Simulation summary

## Rb2Zn3BeF12 (R-3m, #166)
r²SCAN results
Zn-3d N(E_F) per eV per Zn atom: 0.44
F-2p N(E_F) per eV per F atom: 0.28

## LaBe2N2 (P4/mbm, #127)
r²SCAN+rVV10 results
shear elastic modulus: 92 GPa
Young's modulus: 227 GPa

## La2CoCuO6 (R-3), (11-20) surface, 10.9 Å film
r²SCAN results
remark: doubtful
net magnetization: 0.20 μB per atom

## LiSi2B (P42/nmc), electrons
HSE06+SOC results
Seebeck coefficient α for a doping density of 1e+18/cm³ at 900 K: -764 μV/K
Seebeck coefficient α for a doping density of 1e+19/cm³ at 900 K: -565 μV/K
Seebeck coefficient α for a doping density of 1e+20/cm³ at 900 K: -368 μV/K
Seebeck coefficient α for a doping density of 1e+21/cm³ at 900 K: -174 μV/K

## rhombohedral BaBiO3 (R-3), +3.6% shear strain between [0001] and [11-20]
HSE06 results
remark: doubtful: the cells may differ in a second way, such as a distortion that only some of them made, so their differences needn't come from the stated change
calculated energy gap: 0.91 eV

## β-AlGaO3/β-Ga1.25Al0.75O3 interface, strained to β-Al1.25Ga0.75O3 (010)
a dielectric-dependent hybrid+SOC results
electron barrier from β-AlGaO3 into β-Ga1.25Al0.75O3: -0.325 eV
calculated band gap of β-AlGaO3: 6.453 eV
calculated band gap of β-Ga1.25Al0.75O3: 6.104 eV

## amorphous Fe72Ta9B19
r²SCAN results
remark: a learned potential made the glass
density ρ: 8.719 g/cm3
mean coordination number: 12.16
mean nearest-neighbour bond distance: 2.512 Å
energy of formation: 0.029 eV per atom

## Ca3Zn2Sb4 (C2/m)
r²SCAN+rVV10 results
ρλ product along the least favorable axis: 242 ×10⁻¹⁶ Ω m²

## ordered ZnS0.5Se0.5 (I-42d, #122), under biaxial strain of +1% in the (110) plane, other dimensions fixed
MACE-MPA-0 (machine-learned potential) results
lowest zone-centre optic mode frequency (negative when imaginary): 75.59 cm⁻¹

## C14H10In2Cl4O4 (P-1, #2)
r²SCAN+D3(BJ) results
remark: doubtful
electron effective mass: 3.73 m_0

## GaAlB3N5 (R3m), at 10 GPa
GGA-PBEsol results
lowest zone-centre optic mode frequency (negative when imaginary): 120.0 cm⁻¹
isotropic average of the lattice thermal conductivity tensor at room temperature: 78.23 W/mK
κ_lat ⊥ c at room temperature: 104.3 W/mK
orientation-averaged phonon thermal conductivity at room temperature for isotopically pure material: 84.28 W/mK

## SrTaN2 (R-3m, #166)
HISS results
average DOS within approximately ±0.2 eV of the Fermi level: 0.268 states/eV per atom
mean Fermi speed: 7.007 10⁵ m/s

## Ni2PtIn (I-4m2, #119)
r²SCAN results
hull distance: 110 meV atom⁻¹
atomization energy per atom: 4.55 eV per atom
density ρ: 12.65 g/cm3
SOC-corrected formation energy: -0.194 eV per atom

## GeSe2 (I-42d, #122), substitutional Cd on the Ge site, substitution level 1/16
BEEF-vdW results
calculated max. energy gap near E_F: 1.557 eV
calculated E_LUMO − E_HOMO: 0.000 eV
measured: undoped GeSe2 (amorphous): optical gap = 2.18 eV (298 K, Tauc gap)

## HfSiS (P4/nmm, #129), (001) facet, S-terminated, with Hf beneath
r²SCAN results
surface energy σ: 0.37 J/m2

## TlMgPS4 (P21/m, #11)
r²SCAN results
thallium electric field gradient (V_zz): 6.88 ×10²¹ V/m²
Tl quadrupolar asymmetry parameter η_Q: 0.24
magnesium electric field gradient (V_zz): -1.16 ×10²¹ V/m²
Mg quadrupolar asymmetry parameter η_Q: 0.77
magnitude of e²qQ/h at the Mg site: 5.57 MHz
highest ν_NQR(Mg): 1.53 MHz

## MnTiO4 (I-4m2, #119)
r²SCAN+SOC results
spin magnetization: 0.53 T

## Ga7AlO12 (P-1), Mg on Ga's site, site 2i at 0.28 0.04 0.04, in the growth that favours it most
r²SCAN with HSE06 band edges results
remark: further charges may be stable
defect formation energy at the valence band maximum (q = +1): 2.80 eV
defect formation energy at the valence band maximum (q = 0): 1.81 eV
defect formation energy at the valence band maximum (q = -1): 3.11 eV

## Ca2Mg3Cu2Ga (Cm, #8)
r²SCAN results
unscreened intraband plasma energy: 4.03 eV
smallest principal value of unscreened ħω_p: 3.45 eV
lowest plasmon energy: 11.28 eV
−ε′/ε″ (633 nm): 0.93
solar absorptance at zero transmittance: 30 %
luminous transmittance T_lum for a 10 nm thin film: 31 %

## Hf6PdC4 (Cmcm, #63)
r²SCAN results
plasma frequency: 2.92 eV
v_F,rms: 4.15 ×10⁵ m/s
ρλ: 25.9 ×10⁻¹⁶ Ω m²
plasma frequency along the direction where it is lowest: 1.57 eV
plasma frequency along the direction where it is highest: 3.97 eV
ρλ along the most favorable axis: 14.2 ×10⁻¹⁶ Ω m²

## FeSc2RuTe6 (P4/mmm)
r²SCAN+rVV10 results
E_f: -0.51 eV per atom

## Sc3VO6 (R-3)
r²SCAN+U+rVV10 results
density ρ: 4.10 g/cm3
signed distance to the hull of all other phases (positive above): 4 meV atom⁻¹

## Ba2BiBr (R-3m, #166)
r²SCAN+rVV10 results
electron effective mass for density of states calculations: 1.0 m_0
CB effective density of states at room temperature: 2.5e+19 per cm³
energy offset of the second conduction band from the first: 1.84 eV
effective mass of holes: 1.7 m_0
m_h* (DOS): 3.0 m_0
hole effective density of states (Nv) at room temperature: 1.3e+20 per cm³

## film of In(110) on cubic ZnS(100)
r²SCAN+rVV10 results
remark: this method failed a lab check: work of separation
separation work: 0.915 J/m2

## Sr4N2HCl (R-3m)
WC results
calculated energy gap: 1.89 eV

## Ti2Ni2Ag (P4/mbm, #127)
r²SCAN results
shear elastic modulus: 61.3 GPa
Young's modulus: 163 GPa
Poisson's ratio ν: 0.33
density ρ: 7.56 g/cm3
bulk modulus of elasticity: 155 GPa
elastic anisotropy (universal index): 0.17

## RbLaSe2 (R-3m, #166)
r²SCANh results
calculated energy gap: 3.15 eV

## ZnGeAs2(110)/InGaP2(100) [zincblende (110)] heterojunction
HSE06 results
remark: not checked against measurements
hole barrier from ZnGeAs2 into InGaP2: 0.45 eV
electron barrier from InGaP2 into ZnGeAs2: -0.30 eV

## C12H44Cl2MnN8O10 (P-1, #2)
r²SCAN+U+rVV10 results
hull distance: 130 meV atom⁻¹
density ρ: 1.47 g/cm3

## In8(AsClF5)(AsF6)7 (P1)
r²SCAN results
density ρ: 4.09 g/cm3
signed distance to the hull of all other phases (positive above): 291 meV atom⁻¹
atomization energy per atom: 3.51 eV per atom

## RbNaMg2As2 (P4mm)
MACE-MPA-0 (machine-learned potential) results
B_0: 21 GPa

## CaAuB (P-6m2, #187)
HISS results
average DOS within approximately ±0.2 eV of the Fermi level: 0.504 states/eV per atom